Computed values

At the r2SCAN meta-GGA level, a neutral Mo-on-Co antisite (next to 6 Co, 1 Mo, 2 Ni and 3 Ti) in Ti2MoCo6Ni3 (R3m) (36-atom cell, from the pure elements) (remark: doubtful: it includes the strain energy of another functional's geometry) shows a defect formation energy of 1.58 eV. According to r2SCAN meta-GGA, a neutral oxygen vacancy in trigonal ordered Ge0.125Si0.875O2 (P3121) (O-rich growth conditions, 6c site at fractional coordinates (0.06, 0.85, 0.28)) has a defect formation energy of 4.17 eV. At the PET-OMat-S (machine-learned potential) level, a neutral Hg vacancy (site 4 of 5) in CdHg5Te6 (P3m1) (36-atom cell, from the pure elements) shows a defect formation energy of 1.41 eV. At the HSE06 hybrid DFT level, a neutral titanium vacancy (14-fold site) in rhombohedral V7Ti6 (R-3m) (52-atom cell, V-rich growth conditions) (remark: doubtful: it includes the strain energy of another functional's geometry) shows a defect formation energy of 1.95 eV. At the r2SCAN meta-GGA level, a neutral lead vacancy in rhombohedral Pb3Li8 (R-3m) (Pb-rich growth conditions, 6c site at fractional coordinates (0, 0, 0.45)) shows a defect formation energy of 1.42 eV. According to HSE06 hybrid DFT, a neutral nickel vacancy in hexagonal Al3NiHf2 (P63/mmc) (36-atom host supercell, chemical potentials taken from the elemental phases) (remark: doubtful: it includes the strain energy of another functional's geometry) has a defect formation energy of 2.86 eV. According to optB88-vdW, a neutral silicon vacancy (next to 1 Ni, 3 Si and 3 Ti) in trigonal Ni2TiSi6 (P-3m1) (36-atom host supercell, chemical potentials taken from the elemental phases) (remark: doubtful: it includes the strain energy of another functional's geometry) has a defect formation energy of 0.86 eV. According to MS1, a neutral tungsten vacancy (site 2 of 2) in monoclinic W2InCuO8 (P2) (24-atom host supercell, chemical potentials taken from the elemental phases) (remark: doubtful: it includes the strain energy of another functional's geometry) has a defect formation energy of 10.79 eV. According to DFT (PBEsol), a neutral antimony-on-gallium antisite defect (site 5 of 5) in triclinic Al2Ga5As4Sb3 (P1) (42-atom host supercell, chemical potentials taken from the elemental phases) has a defect formation energy of 1.87 eV. At the SevenNet-0 (machine-learned potential) level, a neutral O vacancy (6-fold site) in Ba3LaSn2O9 (P-3m1) (30-atom cell, from the pure elements) shows a defect formation energy of 0.31 eV. According to PET-OMat-S (machine-learned potential), a neutral tin self-interstitial in trigonal Sn2In4Au3 (P-3m1) (36-atom host supercell, chemical potentials taken from the elemental phases) has a defect formation energy of 1.71 eV. According to r2SCAN meta-GGA, a neutral silicon vacancy (site 3 of 3) in monoclinic ordered Sn0.0625Ge0.75Si0.1875 (Pm) (32-atom host supercell, chemical potentials taken from the elemental phases) has a defect formation energy of 1.49 eV. According to DFT-LDA, a neutral selenium self-interstitial in triclinic ordered Hg0.5Zn0.5C2N2Se2 (P1) (28-atom host supercell, chemical potentials taken from the elemental phases) (remark: doubtful: it includes the strain energy of another functional's geometry) has a defect formation energy of 0.59 eV. At the MACE-MPA-0 (machine-learned potential) level, a neutral rhodium vacancy (5-fold site) in tetragonal AlRh3Ca2Si4 (P-4m2) (30-atom host supercell, chemical potentials taken from the elemental phases) shows a defect formation energy of 2.12 eV. According to r2SCAN+rVV10, a neutral oxygen vacancy (4-fold site) in rhombohedral CoBaSe2O8 (R-3) (36-atom host supercell, chemical potentials taken from the elemental phases) (remark: doubtful: it includes the strain energy of another functional's geometry) has a defect formation energy of 1.58 eV. At the DFT (PBEsol) level, a neutral titanium vacancy (12-fold site) in trigonal Ti2As (P31m) (54-atom cell, As-rich growth conditions) shows a defect formation energy of -0.79 eV. At the LAK level, a neutral arsenic-on-cadmium antisite defect (4-fold site) in rhombohedral Cd4KAs3 (R-3m) (32-atom host supercell, chemical potentials taken from the elemental phases) (remark: doubtful: it includes the strain energy of another functional's geometry) shows a defect formation energy of 1.91 eV. According to r2SCAN+SOC, neutral carbon in an interstitial position in cubic Pd3Rh (Pm-3m) (32-atom cell, Pd-rich growth conditions) (remark: doubtful) has a defect formation energy of 0.44 eV. At the PET-MAD-S 1.6 (machine-learned potential) level, a neutral silver vacancy (site 2 of 2) in triclinic Ag2Au10La (P-1) (26-atom host supercell, chemical potentials taken from the elemental phases) shows a defect formation energy of 0.54 eV. At the r2SCAN+rVV10 level, a neutral Nb vacancy in K6NbAs3O (P213) (Nb-rich) (remark: ends as As on Nb's site beside a vacancy of As) shows a defect formation energy of 4.35 eV. At the r2SCAN meta-GGA level, a neutral Sr-on-Ac antisite in SrAc2S2H4 (I4/mmm) (45-atom cell, from the pure elements) (remark: doubtful) shows a defect formation energy of 2.55 eV. At the r2SCAN meta-GGA level, a neutral Si vacancy in ZrSiS (P4/nmm) (Si-rich) shows a defect formation energy of 1.91 eV. At the r2SCAN meta-GGA level, a neutral niobium vacancy in rhombohedral Nb6Sr7O21 (R-3) (Nb-rich growth conditions, 6c site at fractional coordinates (0, 0, 0.31)) shows a defect formation energy of 2.35 eV. According to DFT-LDA, a neutral polonium self-interstitial in trigonal Bi2Pb2S3Po2 (P-3m1) (36-atom host supercell, chemical potentials taken from the elemental phases) (remark: doubtful: it includes the strain energy of another functional's geometry) has a defect formation energy of 1.99 eV. According to r2SCAN+D3(BJ), a neutral sulfur vacancy (site 1 of 5) in trigonal Pt4TiS10 (P-3m1) (45-atom host supercell, chemical potentials taken from the elemental phases) has a defect formation energy of 2.39 eV. According to r2SCAN meta-GGA, a neutral N vacancy in Ca5Ge2N6 (C2/m) (site 4i at 0.35 0 0.08, N-rich) has a defect formation energy of 1.27 eV. At the r2SCAN meta-GGA level, a neutral magnesium vacancy in cubic Ni4MgLa (F-43m) (in the magnesium-rich limit) shows a defect formation energy of 0.46 eV. According to DFT (PBEsol), a neutral In vacancy (14-fold site) in Rh2In5 (C2/m) (28-atom cell, Rh-rich) has a defect formation energy of 0.96 eV. At the SevenNet-0 (machine-learned potential) level, a neutral carbon vacancy (next to 2 Nb, 1 Ti and 3 W) in monoclinic WNb2TiC2 (Pm) (24-atom host supercell, chemical potentials taken from the elemental phases) shows a defect formation energy of 1.28 eV. According to r2SCAN meta-GGA, a neutral tungsten self-interstitial in monoclinic W2N3 (Cm) (30-atom cell, W-rich growth conditions) (remark: doubtful) has a defect formation energy of 2.05 eV. According to HSE06 hybrid DFT, a neutral Ge-on-Pd antisite (site 2 of 4) in Zr2Pd9Ge (P4/mmm) (24-atom cell, from the pure elements) (remark: doubtful: it includes the strain energy of another functional's geometry) has a defect formation energy of 2.07 eV. At the r2SCAN meta-GGA level, a neutral oxygen vacancy in G-La2Si2O7 (4e site (0.33, 0.58, 0.57), under O-rich conditions) shows a defect formation energy of 5.40 eV.